With r2SCAN+rVV10 with HSE06 band edges, we obtain for C on As's site in Mg2SnSiAs4 in I-4 (remark: further charges may be stable) an acceptor ionization energy (-1/0) of 0.18 eV and a (-1/0) level's depth below the conduction band minimum of 1.71 eV. Calculations on Al incorporated on the Sn sublattice (Al_Sn) in Cu2SSe3SnZn in P1, #1 with HSE06 yield an acceptor ionization energy (-1/0) of 0.03 eV and a (-1/0) level's depth below the conduction band minimum of 0.87 eV.